{"compound": "VRhSb", "space_group": "F-43m, #216", "method": "r2SCAN meta-GGA", "Sb 5p orbital occupancy per atom": 3.6, "EF-referenced center of mass of the occupied Sb 5p partial DOS [eV]": -3.99}
{"compound": "NaInSi2O6", "space_group": "C2/c", "method": "r2SCAN meta-GGA", "O 2p orbital occupancy per atom": 5.1, "centroid of the occupied O 2p PDOS (E_VBM = 0) [eV]": -2.43}